Simulation summary

formula & symmetry & functional & remark & result \\
\hline
Cu1 Ga1 S4 Sn1 & Imma, no. 74 & the RPA on formation and cohesion (on r2SCAN's orbitals) & from white Sn & formation energy by the RPA -0.61 eV per atom \\
Hf2 N4 Zr1 & I-42d, no. 122 & the RPA on formation and cohesion (on r2SCAN's orbitals) & from hcp Zr & formation energy by the RPA -1.66 eV per atom \\
Al1 Os5 Ti4 & P4/mmm, no. 123 & the RPA on formation and cohesion (on r2SCAN's orbitals) & from hcp Ti & formation energy by the RPA -0.638 eV per atom \\
Ba1 F1 Se1 & Cmce, no. 64 & the RPA on formation and cohesion (on r2SCAN's orbitals) & - & formation energy by the RPA -2.87 eV per atom; cohesive energy by the RPA 4.50 eV per atom \\